Calculated properties

crystal, symmetry, theory, result
wurtzite zinc sulfide, -, Stillinger-Weber (force field), volume of the unit cell (4 atoms) 78.98 Å³
CuTa4Se8, F-43m, r2SCAN+rVV10, volume of the unit cell (Z = 4) 1101 Å³
half-Heusler zirconium nickel tin, -, r2SCAN, volume of the unit cell 228.7 Å³; number of formula units Z 4
PdCu, Pmmn, EAM (force field), volume of the unit cell 54.06 Å³; number of formula units Z 2
tetragonal SrCuAl2Si, "P4/nmm, No. 129", PBE, volume of the unit cell (10 atoms) 194.9 Å³
hexagonal CeGa2, "P6/mmm, No. 191", SevenNet-0 (machine-learned potential), volume of the unit cell 67.38 Å³; number of atoms in the cell 3
rhombohedral K4ScPu3Te8, "R-3m, No. 166", r2SCAN+rVV10, volume of the unit cell (hexagonal axes) 1701 Å³; number of formula units Z 3
CaCdGe, P4/nmm, HSEsol, volume of the unit cell (Z = 2) 139.1 Å³
WB2Se2S2, P3m1, rev-vdW-DF2, volume of the unit cell (7 atoms) 116.8 Å³
tetragonal ScPt6In, "P4/mmm, No. 123", r2SCAN, volume of the unit cell (8 atoms) 127.7 Å³
monoclinic Eu2Cu(SO4)2(OH)4, "P21/c, No. 14", r2SCAN+U, volume of the unit cell 464.1 Å³; number of atoms in the cell 42
trigonal Nb3CrAl2B2, "P3m1, No. 156", r2SCAN, volume of the unit cell (8 atoms) 114.7 Å³; volume per atom 14.33 Å³